Calculated properties

We ran r²SCAN+rVV10 with HSE06 band edges on the PtGe2(110) [Pnnm]/LaCuOSe(100) [P4/nmm] interface, coincidence cell 4 (remark: this method failed a lab check: a barrier's change between two metals on one substrate) and found that its n-type Schottky barrier is 1.96 eV and its p-type Schottky barrier is 0.661 eV.
We ran r²SCAN+rVV10 with HSE06 band edges on the ZrH2(101) [I4/mmm]/HfSiO4(100) [I4_1/amd] interface (remark: this method failed a lab check: a barrier's change between two metals on one substrate) and found that its n-type Schottky barrier is 2.19 eV and its p-type Schottky barrier is 5.10 eV.
We ran r²SCAN+rVV10 with HSE06 band edges on the YSi2(10-10) [P6/mmm]/ZnSnP2(100) [I-42d] interface (remark: this method failed a lab check: a barrier's change between two metals on one substrate) and found that its n-type Schottky barrier is 0.78 eV and its p-type Schottky barrier is 0.93 eV.
We ran r²SCAN+rVV10 with HSE06 band edges on the Ni(111)/LaInO3(001) interface and found that its n-type Schottky barrier is 1.69 eV.
We ran r²SCAN+rVV10 with HSE06 band edges on the Ag(110) [Fm-3m]/SrCaSi(001) [Pnma] interface (remark: this method failed a lab check: a barrier's change between two metals on one substrate) and found that its n-type Schottky barrier is 0.570 eV and its p-type Schottky barrier is 0.272 eV.
We ran r²SCAN+rVV10 with HSE06 band edges on monolayer GaS on ZrC(100) (remark: this method failed a lab check: a barrier's change between two contacts, against spectra) and found that its n-type Schottky barrier is 0.439 eV and its p-type Schottky barrier is 2.835 eV.
When NbS on AlGaN2(000-1) is calculated with r²SCAN with HSE06 band edges (remark: this method failed its lab check), the n-type Schottky barrier is 1.97 eV and the p-type Schottky barrier is 2.21 eV.
When the LaSi2/Ga2AsP(001) contact is calculated with r²SCAN with HSE06 band edges (remark: this method failed a lab check: a barrier's change between two contacts on one III–V crystal; this method failed a lab check: a barrier's change between two nitrides or other such compounds on Si or Ge), the n-type Schottky barrier is 0.98 eV and the p-type Schottky barrier is 0.82 eV.
When the Zr2InN(10-10) [P6_3/mmc]/CuInS2(101) [I-42d] interface is calculated with r²SCAN+rVV10 with HSE06 band edges (remark: this method failed a lab check: a barrier's change between two metals on one substrate), the n-type Schottky barrier is 0.417 eV and the p-type Schottky barrier is 0.771 eV.
We ran r²SCAN+rVV10 with HSE06 band edges on the YSi2(001) [I4_1/amd]/ZrO2(001) [P4_2/nmc] interface (remark: this method failed a lab check: a barrier's change between two metals on one substrate) and found that its n-type Schottky barrier is 1.02 eV and its p-type Schottky barrier is 4.67 eV.
When the MoP(10-11) [P-6m2]/ScF3(110) [Pm-3m] interface is calculated with r²SCAN+rVV10 with HSE06 band edges (remark: this method failed a lab check: a barrier's change between two metals on one substrate), the n-type Schottky barrier is 2.31 eV and the p-type Schottky barrier is 6.48 eV.
When Ni2Si on Si(110), with segregated Sc is calculated with r²SCAN with HSE06 band edges (remark: this method failed its lab check), the n-type Schottky barrier is 0.41 eV and the p-type Schottky barrier is 0.71 eV.
When the Co2Si/3C-SiC(100) contact is calculated with r²SCAN with HSE06 band edges (remark: this method failed its lab check), the n-type Schottky barrier is 0.48 eV and the p-type Schottky barrier is 1.74 eV.
When the LuPd(100) [Pm-3m]/Ba3As14(011) [P2_1/c] interface is calculated with r²SCAN+rVV10 with HSE06 band edges (remark: this method failed a lab check: a barrier's change between two metals on one substrate), the n-type Schottky barrier is 0.96 eV and the p-type Schottky barrier is 0.79 eV.
We ran r²SCAN+rVV10 with HSE06 band edges on Ti3C2Cl2/monolayer MoSSe (S side down) (remark: this method failed a lab check: a barrier's change between two contacts, against spectra) and found that its n-type Schottky barrier is 0.321 eV and its p-type Schottky barrier is 1.63 eV.
We ran r²SCAN with HSE06 band edges on the TiSi2/Ge(100) contact and found that its n-type Schottky barrier is 0.39 eV and its p-type Schottky barrier is 0.26 eV.